Computed values

CdPdAu6 [I4/mmm] was studied in GGA-PBEsol, where its unit-cell volume equals 270.2 Å³, its number of atoms in the cell equals 16 and its volume per atom equals 16.89 Å³.
Rb<sub>2</sub>UO<sub>4</sub> [I4/mmm, No. 139] was studied in r²SCAN, where its unit-cell volume equals 265.3 Å³, its number of atoms in the cell equals 14 and its volume per atom equals 18.95 Å³.
LaB<sub>6</sub> [Pm-3m, No. 221] was studied in PBEsol, at 300 K with vibrations, on the crystal relaxed again in that, where its unit-cell volume (Z = 1) equals 71.33 Å³.
Be<sub>2</sub>Si<sub>2</sub>C<sub>3</sub> [R3m, No. 160] was studied in HSE, where its unit-cell volume (hexagonal axes, Z = 3) equals 188.4 Å³.
Within GGA-PBE, Ag4Al3In [P-6m2] is found to have a unit-cell volume of 144.2 Å³, a number of formula units Z of 1 and a volume per atom of 18.03 Å³.
fluorite-type CoSi2 [Fm-3m] was studied in SOGGA11, where its unit-cell volume (12 atoms) equals 157.1 Å³.
Within r²SCAN, Mg<sub>5</sub>MnSe<sub>6</sub> [C2/m, No. 12] is found to have a unit-cell volume of 490.8 Å³ and a number of formula units Z of 2.
Ti2TaSn [Fm-3m] was studied in r²SCAN, where its unit-cell volume equals 285.1 Å³, its number of atoms in the cell equals 16 and its volume per atom equals 17.82 Å³.
MnFe2Pt2Ni7 [Pmm2] was studied in GGA-PBE, where its unit-cell volume equals 145.6 Å³ and its number of atoms in the cell equals 12.
Within PET-OMat-S (machine-learned potential), CaCu<sub>3</sub>InS<sub>4</sub> [Ama2, No. 40] is found to have a unit-cell volume (Z = 4) of 716.2 Å³.
KNa2PrCl6 [R3] was studied in r²SCAN+rVV10, where its unit-cell volume (hexagonal axes) equals 849.6 Å³ and its number of atoms in the cell equals 30.
Within r²SCAN, Al<sub>3</sub>BAs<sub>4</sub> [Amm2, No. 38] is found to have a unit-cell volume (Z = 2) of 329.0 Å³.
IrCoCuAl [F-43m, No. 216] was studied in SevenNet-0 (machine-learned potential), where its unit-cell volume equals 203.7 Å³, its number of atoms in the cell equals 16 and its volume per atom equals 12.73 Å³.
Within PET-MAD-S 1.6 (machine-learned potential), CaRuC [P4/nmm] is found to have a unit-cell volume (6 atoms) of 113.9 Å³.
SrGa<sub>12</sub>O<sub>19</sub> magnetoplumbite was studied in r²SCAN, where its unit-cell volume (64 atoms) equals 663.0 Å³.
Sr7Mg5Si8O28 [P1] was studied in r²SCAN, where its unit-cell volume (Z = 1) equals 652.8 Å³.
Rh<sub>3</sub>AgSn<sub>2</sub> [C2/m, No. 12] was studied in r²SCAN, where its unit-cell volume equals 194.6 Å³, its number of formula units Z equals 2 and its volume per atom equals 16.22 Å³.
Within r²SCAN, YInO2 [R3m] is found to have a unit-cell volume (hexagonal axes) of 217.2 Å³ and a number of formula units Z of 3.
Within r²SCAN, RuSb [P2<sub>1</sub>3, No. 198] is found to have a unit-cell volume of 149.4 Å³ and a number of atoms in the cell of 8.
Within optB88-vdW, body-centered cubic Ag<sub>3</sub>PO<sub>4</sub> is found to have a unit-cell volume of 222.4 Å³ and a number of atoms in the cell of 16.
V2RuIr5 [Amm2] was studied in r²SCAN, where its unit-cell volume (Z = 2) equals 219.4 Å³.
BeLi<sub>2</sub>Br<sub>4</sub> [I-42m, No. 121] was studied in PET-OMAD-S (machine-learned potential), where its unit-cell volume (14 atoms) equals 361.9 Å³.
BiPt<sub>2</sub>ScO<sub>8</sub> [C2/m, No. 12] was studied in r²SCAN, where its unit-cell volume equals 288.2 Å³ and its number of formula units Z equals 2.
Within AM05, vacancy-ordered double perovskite K<sub>2</sub>PtBr<sub>6</sub> [Fm-3m, No. 225] is found to have a unit-cell volume (Z = 4) of 1123 Å³ and a volume per atom of 31.21 Å³.